{"compound": "tetragonal Sc3Ru2Fe", "space_group": "P4/mmm", "method": "HISS", "density of states N(E) averaged over approximately EF ± 0.4 eV [states/eV per atom]": 0.331, "electron spin polarization in an energy window around EF [%]": -1.06, "maximum atom-resolved spin moment [μ_B]": 2.993}
{"compound": "tetragonal Sc3ZrCu2", "space_group": "P4mm", "method": "r2SCAN", "interband ε2 at 0.5 eV": 80, "interband ε2 at 0.75 eV": 52, "interband ε2 at 1 eV": 35, "interband ε2 at 1.25 eV": 25, "interband ε2 at 1.5 eV": 20, "interband ε2 at 2 eV": 18}
{"compound": "single-layer phosphorene on an In(001) electrode", "method": "r2SCAN+rVV10", "unrelaxed separation energy per unit area [J/m^2]": 0.450, "interlayer distance [Å]": 3.146, "work function Φ of the contact [eV]": 4.052, "change in vacuum level upon adsorption of the 2D material [eV]": 0.295}
{"compound": "monoclinic ordered GaP0.6As0.4", "space_group": "C2", "system": "-1% isotropic strain within the (010) plane", "method": "PBEsol", "remark": "doubtful", "effective mass of electrons [m_0]": 0.30}
{"compound": "monoclinic Li4Sr3Ge2N6", "space_group": "C2/m", "system": "conduction electrons", "method": "r2SCAN + SOC", "thermopower at 900 K for a doping level of 1e+18 cm⁻³ [μV K⁻¹]": -636, "thermopower at 900 K for a doping level of 1e+19 cm⁻³ [μV K⁻¹]": -440, "thermopower at 900 K for a doping level of 1e+20 cm⁻³ [μV K⁻¹]": -258, "thermopower at 900 K for a doping level of 1e+21 cm⁻³ [μV K⁻¹]": -102}
{"compound": "monoclinic SrMgP3O2N5", "space_group": "P21/c", "system": "lanthanum atom occupying a strontium lattice site (La_Sr), at the defect's most favorable μ limit", "method": "r2SCAN with HSE06 band edges", "remark": "further charges may be stable", "formation energy at the VBM for charge state +1 [eV]": -2.45}
{"compound": "tetragonal Li3TaO4", "space_group": "I4/mmm", "method": "r2SCAN", "tantalum 5d occupation number per atom": 2.4, "centroid of the occupied Ta 5d PDOS (E_VBM = 0) [eV]": -3.97, "oxygen 2p occupation number per atom": 5.1, "centroid of the occupied O 2p PDOS (E_VBM = 0) [eV]": -2.37}
{"compound": "cuspidine-type Pr4Ga2O9", "system": "missing gallium atom (v_Ga), Wyckoff position 4e at (0.28, 0.69, 0.87)", "method": "r2SCAN with HSE06 band edges", "remark": "further charges may be stable", "ZPL (e⁻ capture at q = 0) [eV]": 2.76, "structural relaxation energy after a defect of charge 0 captures an electron [eV]": 1.53, "mean phonon energy Eph for capture of an electron by the 0 charge state [meV]": 89, "classical barrier for electron capture by multiphonon emission at a center of charge 0 [eV]": 0.25, "emission peak energy for radiative electron capture in charge state 0 [eV]": 1.23, "PL band width W(300 K) for electron capture by the 0 state [eV]": 0.90}
{"compound": "BaNiSi", "system": "(001) thin film, thickness ≈ 8 Å, indices referred to the ordered cell", "method": "r2SCAN", "density of states N(E) averaged over approximately EF ± 0.2 eV [states/eV per atom]": 0.743}
{"compound": "tetragonal MgCoPd6", "space_group": "P4/mmm", "method": "r2SCAN", "magnetic moment [μB per atom]": 0.41}
{"compound": "orthorhombic La2PdZn5", "space_group": "Cmcm", "method": "r2SCAN", "average Bader volume of La [Å³]": 22.8, "average Bader volume of Pd [Å³]": 26.8, "average Bader volume of Zn [Å³]": 18.1}
{"compound": "tetragonal Sr2Pd3CuZn4", "space_group": "P-4m2", "method": "r2SCAN", "intraband plasma frequency [eV]": 4.75, "Fermi velocity vF (rms) [×10⁵ m/s]": 6.85, "ρ·λ [×10⁻¹⁶ Ω m²]": 15.8, "ħω_p,min [eV]": 3.28, "max. plasma freq. [eV]": 5.34, "figure of merit ρλ along the optimal transport axis [×10⁻¹⁶ Ω m²]": 13.0}
{"compound": "trigonal K3BiAs6Se12", "space_group": "P-3", "system": "+2% strain applied along the [1-100] axis", "method": "r2SCANh", "theoretical smallest direct gap [eV]": 2.172}
{"compound": "tetragonal ThPd6Hg", "space_group": "P4/mmm", "method": "r2SCAN", "interband ε2 at 0.5 eV": 24, "interband ε2 at 0.75 eV": 22, "interband ε2 at 1 eV": 22, "interband ε2 at 1.25 eV": 26, "interband ε2 at 1.5 eV": 20, "interband ε2 at 2 eV": 18}
{"compound": "trigonal SrCu2GeS4", "space_group": "P3221", "system": "lithium atom occupying a strontium lattice site (Li_Sr), at the defect's most favorable μ limit", "method": "r2SCAN with HSE06 band edges", "formation energy at the VBM for charge state 0 [eV]": 1.77, "formation energy at the VBM for charge state -1 [eV]": 1.85}
{"compound": "orthorhombic C4H6N2Te2Ge", "space_group": "Pmmn", "system": "2 GPa", "method": "r2SCAN+D3(BJ)", "remark": "without LO-TO splitting", "highest Γ-point phonon frequency [cm-1]": 3167}
{"compound": "monoclinic Na2LiNpS4", "space_group": "P2/m", "system": "237Np Mössbauer spectroscopy", "method": "r2SCAN", "chemical isomer shift of neptunium with respect to NpAl2 [mm/s]": -19}
{"compound": "orthorhombic PdPt2Cu2", "space_group": "Cmmm", "method": "r2SCAN", "palladium 4d occupation number per atom": 9.4, "DOS-weighted average of E − EF over occupied Pd 4d states [eV]": -2.65, "platinum 5d occupation number per atom": 9.0, "DOS-weighted average of E − EF over occupied Pt 5d states [eV]": -3.12, "copper 3d occupation number per atom": 9.7, "DOS-weighted average of E − EF over occupied Cu 3d states [eV]": -2.35}
{"compound": "Ta2Mn5AlB2", "space_group": "P4/mbm", "method": "r2SCAN", "modulus of rigidity [GPa]": 127, "Young's modulus [GPa]": 311, "Poisson ratio (ν)": 0.23, "density [g/cm³]": 9.78, "bulk modulus under hydrostatic loading [GPa]": 183, "AU": 0.54}
{"compound": "tetragonal LaInC", "space_group": "P4/nmm", "system": "cell parameters taken from LaInO", "method": "r2SCAN+rVV10", "theoretical bandgap [eV]": 0.00}
{"compound": "tetragonal SrCo2Zn9", "space_group": "I41/amd", "method": "r2SCAN", "intraband plasma frequency [eV]": 2.42, "Fermi velocity vF (rms) [×10⁵ m/s]": 2.72, "ρ·λ [×10⁻¹⁶ Ω m²]": 26.4, "ħω_p,min [eV]": 2.07, "max. plasma freq. [eV]": 2.57, "figure of merit ρλ along the optimal transport axis [×10⁻¹⁶ Ω m²]": 24.0}
{"compound": "GaAl2B2N5", "space_group": "Imm2", "method": "r2SCAN0", "theoretical smallest direct gap [eV]": 5.221}
{"compound": "orthorhombic SmMoO3", "space_group": "Pnma", "system": "temperature: 300", "method": "Boltzmann equation in r2SCAN+U", "remark": "without scattering by spins", "mean phonon thermal conductivity κph at room temperature calculated using r2SCAN with a Hubbard U correction [W/mK]": 4.07, "minimum over directions of the lattice thermal conductivity κl at room temperature from Boltzmann transport using r2SCAN with a Hubbard U correction [W/mK]": 3.60, "ratio of maximum to minimum directional lattice thermal conductivity at room temperature from the Boltzmann transport equation with r2SCAN+U": 1.34}
{"compound": "orthorhombic Sr2NiPt2", "space_group": "Immm", "method": "r2SCAN", "density of states at the Fermi energy [per eV per atom]": 0.45}
{"compound": "cubic Sc4FeGa12", "space_group": "Im-3m", "method": "r2SCAN", "bulk modulus B0 [GPa]": 92}
{"compound": "Ta4MoRuC2N4", "space_group": "Cm", "method": "AM05", "density of states N(E) averaged over approximately EF ± 0.4 eV [states/eV per atom]": 0.429}
{"compound": "monoclinic BaSmTcN4", "space_group": "P21/m", "method": "r2SCAN", "electron density-of-states effective mass [m_0]": 2.5, "effective density of states for electrons at room temperature [cm^-3]": 1e+20, "splitting between the lowest and second-lowest conduction bands [eV]": 0.50, "hole effective mass [m_0]": 2.5, "hole density-of-states effective mass [m_0]": 3.9, "effective density of states in the valence band at room temperature [cm^-3]": 1.9e+20}
{"compound": "GaAs(100) [F-43m] on top of BN(100) [F-43m]", "method": "r2SCAN+rVV10", "work of separation per unit area [J/m^2]": 2.17, "shortest distance across the interface [Å]": 1.89, "interfacial dipole energy [eV]": -1.28}
{"compound": "Ga2O3(100) [C2/m] on top of LuPO4(110) [I41/amd]", "method": "r2SCAN+rVV10", "work of separation per unit area [J/m^2]": 0.831, "shortest distance across the interface [Å]": 2.01, "interfacial dipole energy [eV]": -0.424}
{"compound": "hexagonal TbPdIn", "space_group": "P-62m", "method": "HISS", "density of states N(E) averaged over approximately EF ± 0.2 eV [states/eV per atom]": 0.423, "electron spin polarization in an energy window around EF [%]": 2.47, "maximum atom-resolved spin moment [μ_B]": 6.120}
{"compound": "Ca2MoNi3P4", "space_group": "P-4m2", "method": "r2SCAN", "volume [Å³ per atom]": 15.0}
{"compound": "tetragonal YBi2O4Br", "space_group": "P4/mmm", "method": "r2SCAN", "clamped-ion dielectric permittivity ε(∞)": 5.35, "ionic contribution to the dielectric constant": 18.4, "refractive index n": 2.31, "refractive index anisotropy (Δn)": 0.164, "sub-gap reflectivity R": 0.157, "clamped-ion polarisability [Å³ per formula unit]": 19.7}